First-principles data

crystal & symmetry & case & functional & mean electron mass [m_e] \\
\hline
SmMn2O5 & Pbam & - & r2SCAN+U & 5.30 \\
ordered NaTaSe$_{1.5}$S$_{0.5}$ & P3m1, #156 & (0001) in-plane biaxial strain of -2% & r²SCAN & 0.46 \\
ReTl$_{2}$Br$_{2}$F$_{4}$ & C2/m, #12 & - & r2SCAN+rVV10 & 7.30 \\
Rb2CaPaSe4 & P2/m, monoclinic & - & r2SCAN+rVV10 & 6.70 \\
ordered Sn$_{0.5}$Ge$_{0.5}$S$_{2}$ & P222$_{1}$, #17 & superlattice, 2/2 stacking & r²SCAN & 0.47 \\
BiBa$_{3}$I$_{3}$ & Pm-3m, #221 & - & r2SCAN+rVV10 & 0.45 \\
AlMnLiH$_{6}$ & P2$_{1}$/c, #14 & - & r²SCAN & 2.70 \\
ordered Rb$_{0.6}$Na$_{0.4}$I & Immm, #71 & - & GGA-PBEsol & 0.29 \\
PbAg$_{4}$Cl$_{6}$ & Cm, #8 & - & r2SCAN+rVV10 & 0.41 \\
Li4HCl2Br & P2/m & - & vdW-DF-cx & 0.47 \\
BaCaSiO4 & P21/m & - & r²SCAN & 0.61 \\
cubic perovskite CsCaF3 & Pm-3m & - & r²SCAN & 0.46 \\
Sr$_{3}$Ge$_{2}$B$_{6}$O$_{16}$ & P-1, #2 & - & r²SCAN & 0.64 \\
Cs2Rb4BiSb & P-6m2 & - & r2SCAN+rVV10 & 0.15 \\